Computed values

Au3Pd4 in No. 71 by EAM (force field) -> volume 15.7 Å³/atom
Pb4SiO4Br4 in No. 14 by r2SCAN -> energy above hull 0.0 meV/atom, cohesive energy 4.14 eV/atom, density 6.57 g/cm³, formation energy with spin-orbit coupling -1.538 eV/atom
ZrFe8Mn7La8Ca8O48 in No. 1 by HSE06 -> density 5.69 g/cm³, energy above competing phases 10 meV/atom
IrBiS in No. 198, O replacing S (OS), under the most favorable growth conditions for the defect by r2SCAN with HSE06 band edges (remark: further charges may be stable) -> formation energy with Fermi level at valence band top (charge 0) 1.79 eV